1. orthorhombic AuTe2I [Pmma]: r2SCAN + SOC (remark: The undoped crystal's own electrons and holes change the coefficient by 10 μV/K or more up to 10²⁰ per cm³ at 300 K, up to 10²⁰ at 600 K and up to 10²⁰ at 900 K, and the second set's often at heavier doping and lower temperature too. Those values hang on the overlap, and on giving electrons and holes the same relaxation time. r2SCAN can close a real gap. HSE06 gives these bands no gap) undoped conductivity over relaxation time (c, 300 K) 16 ×10¹⁸ per Ω m s, undoped conductivity over relaxation time (c, 600 K) 20 ×10¹⁸ per Ω m s, undoped conductivity over relaxation time (c, 900 K) 24 ×10¹⁸ per Ω m s
2. cubic Mg6Bi2PN [Fm-3m]: HSE06 + SOC undoped conductivity over relaxation time (300 K) 6.7e-06 ×10¹⁸ per Ω m s, undoped conductivity over relaxation time (600 K) 0.0097 ×10¹⁸ per Ω m s, undoped conductivity over relaxation time (900 K) 0.15 ×10¹⁸ per Ω m s
3. CsCl-type LiAg [Pm-3m]: HSE06 + SOC undoped conductivity over relaxation time (300 K) 1300 ×10¹⁸ per Ω m s, undoped conductivity over relaxation time (600 K) 1300 ×10¹⁸ per Ω m s, undoped conductivity over relaxation time (900 K) 1300 ×10¹⁸ per Ω m s
4. monoclinic Tl2ZrS3 [P21/m]: HSE06 + SOC undoped conductivity over relaxation time (900 K) 0.0026 ×10¹⁸ per Ω m s